Simulation summary

Calculations on amorphous Ge36As14Se50 with r2SCAN+D3 (remark: a learned potential made the glass) yield a calculated gap without tail states of 1.481 eV. With HSE06, we obtain for amorphous As39Ge17Te39.2Se4.8 (remark: a learned potential made the glass) a calculated gap without tail states of 1.443 eV. With HSE06, we obtain for amorphous Se-Ge-As (26 at.% Ge and 20 at.% As, balance Se) (remark: a learned potential made the glass) a calculated gap without tail states of 2.022 eV. With HSE06, we obtain for amorphous S-As-Si-Ge (27 at.% As, 20 at.% Si and 7 at.% Ge, balance S) (remark: a learned potential made the glass) a calculated gap without tail states of 2.65 eV.